Task: estimate the r2SCAN meta-GGA result for AlMnMg14 (#38).
Answer: hull distance 65 meV/atom, E_coh 1.90 eV per atom, density of states at the Fermi level 0.40 per eV per atom, γ_bare 15.2 mJ/(mol K²) and crystallographic density Dx 2.04 g/cm³

Q: What does r2SCAN meta-GGA give for GaSO4F (#2)?
A: The vibrational entropy S_vib at T = 50 K is 6.3 J/(mol K), the vibrational entropy S_vib at T = 100 K is 26.6 J/(mol K), the vibrational entropy S_vib at T = 200 K is 73.5 J/(mol K), the vibrational entropy S_vib at T = 298 K is 114.1 J/(mol K), the vibrational entropy S_vib at T = 600 K is 207.9 J/(mol K) and the vibrational entropy S_vib at T = 1000 K is 288.4 J/(mol K).

Q: What does r2SCAN meta-GGA give for Rh2BaAsP (#63)?
A: The hull distance is 1 meV/atom, the E_coh is 4.86 eV per atom, the density of states at the Fermi level is 0.42 per eV per atom, the γ_bare is 4.95 mJ/(mol K²) and the crystallographic density Dx is 7.21 g/cm³.

Q: What does r2SCAN+rVV10 give for MnCaBaTe3 (#62)?
A: The vibrational entropy S_vib at T = 50 K is 51.6 J/(mol K), the vibrational entropy S_vib at T = 100 K is 122.4 J/(mol K), the vibrational entropy S_vib at T = 200 K is 214.8 J/(mol K), the vibrational entropy S_vib at T = 298 K is 271.8 J/(mol K), the vibrational entropy S_vib at T = 600 K is 375.0 J/(mol K) and the vibrational entropy S_vib at T = 1000 K is 451.2 J/(mol K).

Task: estimate the PET-OMat, harmonic, at constant volume, on a structure that the potential relaxed and DFT didn't result for Sn2MnHf (#55).
Answer: MLIP harmonic CV(298 K) 96.0 J/(mol K)

Task: estimate the PBEsol+DMFT result for Co4Sc2BCSi2 (#38).
Answer: Sommerfeld coefficient γ 12.74 mJ/(mol K²)

Task: estimate the PBEsol+DMFT result for Au2Nb3Zr3 (#155).
Answer: Sommerfeld coefficient γ 7.848 mJ/(mol K²)

Q: What does r2SCAN meta-GGA give for SrPF (#63)?
A: The hull distance is 26 meV/atom, the E_coh is 4.59 eV per atom, the density of states at the Fermi level is 0.14 per eV per atom, the γ_bare is 0.96 mJ/(mol K²) and the crystallographic density Dx is 3.97 g/cm³.

Q: What does PBEsol+DMFT give for a (010)-oriented Ti2CoS4 surface (#12) (8.3 Å thick)?
A: The Sommerfeld coefficient γ is 27.671 mJ/(mol K²).

Q: What does r2SCAN meta-GGA give for Nb3O8 (Pmma)?
A: The hull distance is 113 meV/atom, the E_coh is 6.47 eV per atom, the density of states at the Fermi level is 0.22 per eV per atom, the γ_bare is 5.6 mJ/(mol K²) and the crystallographic density Dx is 4.55 g/cm³.

Q: What does PBEsol+DMFT give for Mn2VGe (#123)?
A: The Sommerfeld coefficient γ is 18.116 mJ/(mol K²).

Task: estimate the r2SCAN meta-GGA result for Ni3Bi4 (C2/m).
Answer: hull distance 16 meV/atom, E_coh 3.28 eV per atom, density of states at the Fermi level 0.56 per eV per atom, γ_bare 9.17 mJ/(mol K²), crystallographic density Dx 11.15 g/cm³ and E_form (SOC) 0.075 eV per atom

Task: estimate the a learned potential, harmonic, on a structure that the potential relaxed and DFT didn't result for Mn8Sb16O33 (#1).
Answer: upper-to-lower edge frequency ratio of the lowest phonon band gap (machine-learning potential, 1 if no gap) 1.03, EZP (ML potential) 58.9 meV/atom and vibrational entropy at 298 K by a learned potential 1379 J/(mol K)

Task: estimate the r2SCAN meta-GGA result for Ba5Ru2O9Br2 (P63/mmc).
Answer: isochoric molar heat capacity at 50 K 130 J/(mol K), isochoric molar heat capacity at 100 K 232 J/(mol K), isochoric molar heat capacity at 200 K 335 J/(mol K), isochoric molar heat capacity at 298 K 382 J/(mol K), isochoric molar heat capacity at 600 K 428 J/(mol K) and isochoric molar heat capacity at 1000 K 441 J/(mol K)

Q: What does r2SCAN meta-GGA give for Ga6CrLa2 (#225)?
A: The hull distance is 18 meV/atom, the E_coh is 3.75 eV per atom, the density of states at the Fermi level is 0.38 per eV per atom, the γ_bare is 8.19 mJ/(mol K²) and the crystallographic density Dx is 6.67 g/cm³.

Q: What does r2SCAN meta-GGA give for Al2BiSbO8 (#65)?
A: The vibrational entropy S_vib at T = 50 K is 7 J/(mol K), the vibrational entropy S_vib at T = 100 K is 34 J/(mol K), the vibrational entropy S_vib at T = 200 K is 108 J/(mol K), the vibrational entropy S_vib at T = 298 K is 181 J/(mol K), the vibrational entropy S_vib at T = 600 K is 354 J/(mol K) and the vibrational entropy S_vib at T = 1000 K is 497 J/(mol K).

Task: estimate the r2SCAN meta-GGA result for Ga3IrSr2 (#194).
Answer: hull distance 35 meV/atom, E_coh 3.78 eV per atom, density of states at the Fermi level 0.43 per eV per atom, γ_bare 6.06 mJ/(mol K²), crystallographic density Dx 7.53 g/cm³ and E_form (SOC) -0.569 eV per atom

Task: estimate the r2SCAN meta-GGA result for CuGaO2 (#12).
Answer: average linear thermal expansion coefficient at 300 K 6.234 ppm/°C, Gruneisen gamma at 300 K 1.072, constant-pressure heat capacity at 300 K 77.08 J/(mol K) and absolute entropy at 298.15 K 81.00 J/(mol K)
Experimentally, CuGaO2 (R-3m) has a standard entropy of 83.3 J/(mol K) (298 K).

Task: estimate the PBEsol+DMFT result for RuIrO4 (Cmmm) (+3% uniaxial strain along [010], other dimensions held).
Answer: Sommerfeld coefficient γ 12.936 mJ/(mol K²)

Q: What does r2SCAN meta-GGA give for Sr2Ni5B4 (C2/m)?
A: The hull distance is 84 meV/atom, the E_coh is 4.98 eV per atom, the density of states at the Fermi level is 0.38 per eV per atom, the γ_bare is 10.0 mJ/(mol K²) and the crystallographic density Dx is 6.09 g/cm³.

Task: estimate the r2SCAN meta-GGA result for Au5Ca3 (#189).
Answer: hull distance 0.0 meV/atom, E_coh 3.72 eV per atom, density of states at the Fermi level 0.30 per eV per atom, γ_bare 5.76 mJ/(mol K²), crystallographic density Dx 10.08 g/cm³ and E_form (SOC) -0.798 eV per atom

Q: What does r2SCAN meta-GGA give for Sn4NiCa3 (#59)?
A: The hull distance is 125 meV/atom, the E_coh is 3.48 eV per atom, the density of states at the Fermi level is 0.52 per eV per atom, the γ_bare is 9.76 mJ/(mol K²), the crystallographic density Dx is 5.19 g/cm³ and the E_form (SOC) is -0.492 eV per atom.

Task: estimate the PBEsol+DMFT at 600 K with a fixed double counting result for Ti3GeN (#63).
Answer: proportion of states on the magnetic ions at the poorer edge of the DMFT band gap, defined as 0 if the gap is absent or set by a broad band 0.00 % and electronic heat capacity coefficient by DMFT 7.15 mJ/(mol K²)

Q: What does r2SCAN meta-GGA give for Li2TeO4 (#91)?
A: The isochoric molar heat capacity at 50 K is 11.9 J/(mol K), the isochoric molar heat capacity at 100 K is 39.9 J/(mol K), the isochoric molar heat capacity at 200 K is 93.8 J/(mol K), the isochoric molar heat capacity at 298 K is 125.3 J/(mol K), the isochoric molar heat capacity at 600 K is 158.9 J/(mol K) and the isochoric molar heat capacity at 1000 K is 168.7 J/(mol K).